formula & space group & functional & principal EFG component Vzz at the As site [×10²¹ V/m²] & asymmetry parameter η of the As EFG tensor & abs(CQ) for As [MHz] & highest pure quadrupole resonance frequency of arsenic [MHz] & principal EFG component Vzz at the Te site [×10²¹ V/m²] & asymmetry parameter η of the Te EFG tensor \\
\hline
AuAsTeO6 & P-31c & r2SCAN meta-GGA & 1.97 & 0.00 & 14.9 & 7.43 & 5.71 & 0.00 \\